[DFT (r2SCAN)] cubic PrFe4Sb12 in #204, Sb-121 Moessbauer spectrometry: chemical isomer shift of antimony with respect to InSb = -0.61 mm/s, antimony nuclear quadrupole coupling e²Qq = 7.70 mm/s, Sb-site V_zz = -17.6 ×10²¹ V/m², asymmetry parameter η of the Sb EFG tensor = 0.45
[DFT (r2SCAN)] tetragonal Zr2TaGa2 in #127: DOS at the Fermi level (SOC included) = 0.70 per eV per atom
[r2SCAN+rVV10] boron nitride/phosphorene heterobilayer: binding energy E_b = 16.9 meV/Å^2, vdW gap width = 3.53 Å, dipole-induced potential step at the interface = -0.203 eV
[DFT (r2SCAN)] (11-20)-oriented trigonal BaZn2F6 surface in #162, terminated by 2 F over F, from the bulk band edges: CBM depth below vacuum = 2.41 eV
[DFT (r2SCAN)] monoclinic Cu2VO3(AsO4) in #8: mean atomic volume = 12.6 Å3/atom
[DFT (PBEsol)] orthorhombic LiBiTi2O6 in #25: ε_s = 25.2
[DFT (r2SCAN)] tetragonal CoIr in #141: number of 3d electrons per cobalt atom in filled states = 7.7, band center ε_3d − E_F of occupied Co states = -2.64 eV, number of 5d electrons per iridium atom in filled states = 7.9, band center ε_5d − E_F of occupied Ir states = -3.83 eV
[DFT (r2SCAN)] tetragonal LaAuZnGa2 in #119: average volume of lanthanum atoms by Bader partitioning = 22.7 Å^3, average volume of gold atoms by Bader partitioning = 24.8 Å^3, average volume of zinc atoms by Bader partitioning = 16.6 Å^3, average volume of gallium atoms by Bader partitioning = 18.3 Å^3
[WC] tetragonal Ni5Ag4 in #139: net spin moment = 0.24 μB/atom
[HSE06 + SOC] hexagonal CaZnPb in #186: Seebeck coefficient S (undoped, DOS scattering, 300 K) = 2 μV/K, Seebeck coefficient S (undoped, DOS scattering, 600 K) = 5 μV/K, Seebeck coefficient S (undoped, DOS scattering, 900 K) = 9 μV/K
[DFT (r2SCAN)] monoclinic Mg2AuGa in #11: L* (CIELAB colour) = 85, a* coordinate in CIELAB color space = -1, b* value = 1, CIELAB chroma C* = 1
[r2SCAN+rVV10] orthorhombic Gd3SiSe2 in #71: ΔE_f = -1.73 eV per atom
[DFT (r2SCAN)] monoclinic Mg2Hg2S3Se in #12 (remark: doubtful: it includes the strain energy of another functional's geometry): ΔE_f = -0.86 eV per atom
[rVV10] In4Se3S in R3m, +2% biaxial strain in the (0001) plane, other dimensions held: wavenumber of the lowest-lying optical phonon at the Brillouin zone centre (negative if imaginary) = 17.85 cm^-1
[r2SCAN+rVV10 with HSE06 band edges] hexagonal magnesium telluride (11-20)/cubic boron nitride (110) interface: valence-band offset (MgTe minus BN) = 2.04 eV, conduction-band offset (MgTe minus BN) = -0.64 eV
[r2SCAN+rVV10] monoclinic C26H39Cl2N2O4Sc in #5: energy above the convex hull = 182 meV/atom, energy of cohesion = 4.60 eV per atom, density = 1.45 g/cc
[r2SCAN+rVV10 with HSE06 band edges] orthorhombic potassium peroxide (110)/cubic zinc sulfide (110) interface: valence-band offset (KO minus ZnS) = 1.33 eV, conduction-band offset (KO minus ZnS) = 2.17 eV
[DFT (r2SCAN)] orthorhombic HfZrAg6 in #25: L* (CIELAB colour) = 78, a* coordinate in CIELAB color space = -1, b* value = 7, CIELAB chroma C* = 7
[r2SCAN + SOC] monoclinic Ag2Al2Te3S in #5: number density of carriers of each sign without doping at 900 K = 1.2e+15 cm⁻³
[DFT (r2SCAN)] LaNi3PdGa in P2/m: width of the hyperbolic frequency range = 0.00 eV, ⟨ε_2^inter⟩ (800–2500 nm) = 48
[DFT (r2SCAN)] rhombohedral BaAg3F12 in #167: normalized volume derivative of the magnetic moment, (V/M)(dM/dV) = 0.06, K = 21.8 GPa
[r2SCAN+DMFT at 600 K with a fixed double counting] rhombohedral Ca2NiSi in #160: proportion of states on the magnetic ions at the poorer edge of the DMFT band gap, defined as 0 if the gap is absent or set by a broad band = 0.00 %
[r2SCAN+rVV10] amorphous (Ga2O3)0.258(SnO2)0.478(ZnO)0.264 (remark: a learned potential made the glass; this method failed its lab check; its conductivities tend to be low): κ_AF at 100 K = 0.454 W m-1 K-1, κ_AF at 150 K = 0.602 W m-1 K-1, κ_AF at 200 K = 0.704 W m-1 K-1, κ_AF at 250 K = 0.775 W m-1 K-1, κ_AF at 400 K = 0.886 W m-1 K-1, κ_AF at 500 K = 0.920 W m-1 K-1
[DFT (r2SCAN)] tetragonal SrCuSF in #129: B_0 = 74 GPa